Simulation summary

Task: estimate the r²SCAN result for the 189Os Mössbauer spectrum of orthorhombic Ba3In2OsO9 in No. 71.
Answer: isomer shift against a source of ¹⁸⁹Ir (Os) -0.77 mm/s

Q: What does r2SCAN+rVV10 give for the 189Os Mössbauer spectrum of monoclinic C8H12Cl3N5Os in No. 15?
A: The isomer shift against a source of ¹⁸⁹Ir (Os) is -0.78 mm/s.

Task: estimate the r²SCAN result for the 189Os Mössbauer spectrum of double perovskite NaLa2OsO6.
Answer: isomer shift against a source of ¹⁸⁹Ir (Os) -0.15 mm/s

Q: What does r²SCAN give for the 189Os Mössbauer spectrum of orthorhombic RbPtOsO6 in No. 74?
A: The isomer shift against a source of ¹⁸⁹Ir (Os) is -1.31 mm/s.

Task: estimate the r²SCAN result for the 189Os Mössbauer spectrum of Ra2SrOsO6 in I4/m.
Answer: isomer shift against a source of ¹⁸⁹Ir (Os) -1.08 mm/s

Task: estimate the r²SCAN result for the 189Os Mössbauer spectrum of rhombohedral Cs2BaOs3O12 in No. 166.
Answer: isomer shift against a source of ¹⁸⁹Ir (Os) -1.33 mm/s